NiAs-type MoN (P63/mmc, hexagonal) / optB86b-vdW / unit-cell volume 40.20 Å³ / number of formula units Z 2
NbMoO5Cl (Cm) / r²SCAN+rVV10 / unit-cell volume (Z = 2) 233.6 Å³